Computed values

Sc3RhNi2 [P4/mmm, #123] / HSE06 hybrid DFT (remark: without LO-TO splitting) / highest Γ-point phonon frequency: 288 cm⁻¹
ordered K0.5Na0.5AuTe [P-3m1, #164] / MACE-MPA-0 (machine-learned potential) (remark: without LO-TO splitting) / highest Γ-point phonon frequency: 135 cm⁻¹
ordered AuCd0.5Zn0.5 [P4/mmm, #123] / MACE-MPA-0 (machine-learned potential) (remark: without LO-TO splitting) / highest Γ-point phonon frequency: 145 cm⁻¹
9R-barium metasilicate, -3% uniaxial strain parallel to [1-100] / r2SCAN meta-GGA (remark: without LO-TO splitting) / highest Γ-point phonon frequency: 812 cm⁻¹
ordered Al0.5In0.5GaS2Se [P1, #1], +0.8% uniaxial strain parallel to [010] / r2SCAN meta-GGA (remark: without LO-TO splitting) / highest Γ-point phonon frequency: 430 cm⁻¹
C12F8N4O2 [C2/m, #12] / rVV10 (remark: without LO-TO splitting) / highest Γ-point phonon frequency: 1649 cm⁻¹
strontium tellurite (SrTeO3) [P21/c, #14] / r2SCAN meta-GGA (remark: without LO-TO splitting) / highest Γ-point phonon frequency: 769 cm⁻¹
LiIn2BiI6 [R3, #146] / PET-MAD-S 1.6 (machine-learned potential) (remark: without LO-TO splitting) / highest Γ-point phonon frequency: 169 cm⁻¹